According to r²SCAN, D03 Mg3Pr has a plasma frequency of 4.32 eV, a root mean square (RMS) electron velocity on the Fermi surface of 6.34 ×10⁵ m/s and a ρ·λ of 16.9 ×10⁻¹⁶ Ω m². At the r²SCAN with HSE06 band edges level, Ca vacancy in Sr2CaO3 (P-3m1) (in the growth that favours it most) shows an E_form at the VBM (q = +1) of 3.64 eV, an E_form at the VBM (q = -1) of 4.27 eV and an E_form at the VBM (q = -2) of 5.70 eV. According to r²SCAN+rVV10, HgAs (R-3m) has a distance between nearest arsenic atoms of 2.46 Å and a distance between nearest mercury atoms of 3.38 Å. At the r²SCAN level, Al28Ta3O45 (P321) shows a misfit strain for the best simple symmetry-preserving match to SrTiO3(111) of 0.1 %. According to r²SCAN, Y3Ga3Ge (Imm2) has an elastic constant C11 of 169 GPa, an elastic constant C12 of 44.3 GPa, an elastic constant C13 of 35.6 GPa, an elastic constant C22 of 118 GPa, an elastic constant C23 of 41.4 GPa and an elastic constant C33 of 179 GPa. According to r²SCAN, PdNiLi2H6 (Fm-3m) has a Re εr at 633 nm wavelength of -0.67 and an imaginary part of the relative permittivity at 633 nm of 14. At the r²SCAN level, TaScC2 (I41/amd) shows an atomic volume of 12 Å3/atom. At the r²SCAN level, GaTaZrC (P-6m2) shows a colour parameter L* of 75, a color coordinate a* of 1, a b* value of 0.00 and a CIELAB chroma C* of 1. According to r²SCAN, lithium hexafluorotitanate (Li2TiF6) (P42/mnm) (at T = 300 K) has a κL along a of 3.1 W m⁻¹ K⁻¹, a κ_lat (b axis) of 3.1 W m⁻¹ K⁻¹ and a κL,c of 2.2 W m⁻¹ K⁻¹. According to r²SCAN, FeCr3As4 (P2/m) has a shear modulus of 57 GPa and a Young's modulus E of 144 GPa. According to r²SCAN, Y4ZnTe (Pnma) has a number of electrons in occupied 5p states per Te atom of 4.4 and an occupied Te 5p band center relative to the Fermi level of -4.29 eV. According to r²SCAN+rVV10, tungsten(IV) selenide (WSe2) (P-6m2) (at T = 600 K) has a median speed of the phonons responsible for heat conduction along the hardest heat-flow direction of 1.3 km s⁻¹ and a median phonon lifetime (heat-carrying modes, minimum-κ direction) of 120 ps. According to r²SCAN, BiCaO3 (R3) has a one-dimensional r.m.s. amplitude of vibration of calcium atoms at 298 K of 0.084 Å, a one-dimensional r.m.s. amplitude of vibration of bismuth atoms at 298 K of 0.074 Å and a one-dimensional r.m.s. amplitude of vibration of oxygen atoms at 298 K of 0.096 Å. According to r²SCAN, minrecordite CaZnC2O6 (at T = 300 K) has a cubic anharmonicity of the forces at classical thermal amplitudes as a percentage of the harmonic term of 13, a 100 × τ_4ph⁻¹/τ_total⁻¹ for heat-carrying modes of 11 and a wave-like tunneling share of κL in percent of 10. At the HSE06 + spin-orbit coupling level, free holes in BiAgBaTe3 (P21/m) shows a Seebeck coefficient at 900 K and a carrier concentration of 1e+18 cm⁻³ of -177 uV/K, a Seebeck coefficient at 900 K and a carrier concentration of 1e+19 cm⁻³ of 104 uV/K, a Seebeck coefficient at 900 K and a carrier concentration of 1e+20 cm⁻³ of 246 uV/K and a Seebeck coefficient at 900 K and a carrier concentration of 1e+21 cm⁻³ of 63 uV/K. At the r²SCAN+U level, NiCuKF6 (Ima2) shows a ΔHf of -2.2 eV per atom.